Simulation summary

We ran GGA-PBEsol on ScAuSn in P-62m and found that its unit cell volume is 185.8 Å³, its number of atoms in the cell is 9 and its volume per atom is 20.65 Å³. We ran r2SCAN+U on MgV2SiO8 in I-42d and found that its unit-cell volume (48 atoms) is 1029 Å³. We ran HSE on GaSb$_3$O$_6$ in Cmc2$_1$ and found that its unit cell volume is 672.8 Å³, its number of formula units Z is 4 and its volume per atom is 16.82 Å³. When Y$_2$CuAu in Fm-3m is calculated with vdW-DF-C09, the unit cell volume is 338.5 Å³ and the number of formula units Z is 4. We ran r²SCAN on Mg2Pd7Sb2 in Imm2 and found that its cell volume is 368.9 Å³ and its number of formula units Z is 2. When HgIn$_2$O$_4$ in Fd-3m is calculated with r²SCAN, the conventional cell volume (56 atoms) is 799.1 Å³ and the volume per atom is 14.27 Å³. When Cu2Ta3S6 in P63/mmc is calculated with r²SCAN, the conventional cell volume (Z = 6) is 1143 Å³. When SiSO in I2$_1$2$_1$2$_1$ is calculated with r2SCAN+D3(BJ)-ATM, the cell volume V is 217.3 Å³ and the number of atoms in the cell is 12. When Fe$_2$Si$_2$O$_7$ in C2/m is calculated with r²SCAN, the unit-cell volume is 235.0 Å³ and the number of formula units Z is 2. When VMoO5 in P4/n is calculated with GGA-PBE, the cell volume V (14 atoms) is 213.2 Å³. When ordered Ta$_{0.5}$Nb$_{0.5}$B in P4/mmm is calculated with optB88-vdW, the volume of the conventional unit cell (4 atoms) is 49.09 Å³ and the volume per atom is 12.27 Å³. When defect chalcopyrite HgGa$_2$Se$_4$ is calculated with r²SCAN, the unit-cell volume is 366.3 Å³, the number of atoms in the cell is 14 and the volume per atom is 26.16 Å³. We ran r2SCAN+D3(BJ) on C4H8N2O2Se in P-1 and found that its unit cell volume (Z = 2) is 326.8 Å³ and its volume per atom is 9.612 Å³. We ran rev-vdW-DF2 on TaW$_3$Se$_6$Te$_2$ in P-6m2 and found that its unit cell volume is 262.9 Å³ and its number of formula units Z is 1. When Hf2TaTiN2 in Amm2 is calculated with GGA-PBEsol, the conventional cell volume is 166.0 Å³, the number of formula units Z is 2 and the volume per atom is 13.83 Å³. We ran SevenNet-0 (machine-learned potential) on ordered Mg$_{0.75}$Zn$_{0.25}$O in Pm-3m and found that its unit cell volume (8 atoms) is 78.30 Å³. When marcasite-type OsP$_2$ is calculated with r2SCAN+rVV10, the volume of the conventional unit cell is 88.20 Å³ and the number of formula units Z is 2. We ran r²SCAN on AuCuTe in Cmcm and found that its volume of the unit cell (Z = 4) is 274.9 Å³. When K$_2$BeSe$_2$ in Ibam is calculated with r2SCAN+rVV10, the conventional cell volume (Z = 4) is 523.4 Å³. When D019 Ni$_3$Sn is calculated with GGA-PBE, the unit cell volume is 105.8 Å³, the number of formula units Z is 2 and the volume per atom is 13.22 Å³. When NiAg$_2$Sn$_3$ in P6$_3$/mmc is calculated with r2SCAN+rVV10, the unit-cell volume is 245.5 Å³ and the number of formula units Z is 2. When Ta2CCl2 in R-3m is calculated with r²SCAN, the unit cell volume (hexagonal axes, Z = 3) is 265.4 Å³. When CuSnS$_3$ in R-3 is calculated with r2SCAN+D3(BJ), the volume of the unit cell (hexagonal axes, Z = 6) is 620.0 Å³ and the volume per atom is 20.67 Å³. When ZrAgGa$_5$ in P4/mmm is calculated with GGA-PBEsol, the cell volume V (7 atoms) is 125.2 Å³ and the volume per atom is 17.89 Å³.